Within DFT-PBEsol, copper gold arsenide (CuAu₈As) (P3̄1m, No. 162) is found to have a total spin moment of 0.00 μB/formula unit.

lithium tungsten silicide (LiW₃Si₆) (P4/nmm, No. 129) was studied in r2SCAN+rVV10 (remark: the magnetic order is undecided), where its total spin moment equals 0.00 μB/formula unit.